{"compound": "orthorhombic BiVO₄(010)/orthorhombic GeAsSe(001) heterostructure", "method": "r2SCAN+rVV10 with HSE06 band edges", "valence offset (film less substrate) [eV]": -1.69}
{"compound": "monoclinic SrAl₄O₇(001)/tetragonal CdZnTe₂(100) [zincblende (110)] heterostructure", "method": "r2SCAN+rVV10 with HSE06 band edges", "valence offset (film less substrate) [eV]": -2.36, "conduction offset (film less substrate) [eV]": 1.71}
{"compound": "R-3m NiBr2(0001) on Cmc21 Rb2S3(110)", "method": "r2SCAN+rVV10 with HSE06 band edges", "valence offset (film less substrate) [eV]": -1.71, "conduction offset (film less substrate) [eV]": -0.825}
{"compound": "tetragonal Sr₂ZnN₂(001)/paraelectric BaAl₂O₄(0001) heterostructure", "method": "r2SCAN+rVV10 with HSE06 band edges", "valence offset (film less substrate) [eV]": 3.16, "conduction offset (film less substrate) [eV]": -0.86}